DFT results

| formula | symmetry | case | theory | remark | result |
|---|---|---|---|---|---|
| Ba-Pd-Zn compound Ba3Pd4Zn4 | I-42m, #121 | - | r2SCAN | - | mean density of states in a window of roughly ±0.4 eV centred on EF 0.528 states/eV per atom |
| yttrium nickel aluminum sulfide (Y3NiAlS7) | P63, #173 | - | HSE06 | - | calculated min. direct gap 2.95 eV |
| monazite-type europium orthophosphate | - | - | revPBE | - | elastic constant C33 97.5 GPa; elastic constant C44 39.8 GPa; elastic constant C66 40.6 GPa |
| Ca-Pd-Au-Zn compound CaPdAuZn | R3m, #160 | - | vdW-DF | - | formation energy -0.66 eV/atom |
| Pt-Au compound Pt3Au2 | P-3m1, #164 | under biaxial strain of +1% in the (11-20) plane | r2SCAN | - | lowest optical phonon frequency at Γ (imaginary shown as negative) 13.86 cm-1 |
| yttrium (0001) contact to monolayer tin selenide | - | - | r²SCAN+rVV10 with HSE06 band edges | the sheet didn't stay whole; this method failed a lab check: a barrier's change between two contacts, against spectra | barrier height ΦBn 0.744 eV; barrier height ΦBp 0.802 eV |
| Ni-Ga compound NiGa5 | I4/mcm, #140 | - | r2SCAN | - | formation energy -0.15 eV/atom |
| BiSbIn2O6 | Pmn21, #31 | - | MACE-MPA-0 (machine-learned potential) | - | aggregate shear-wave velocity VS 2.510 km/s; ΘD (elastic) 346.5 K |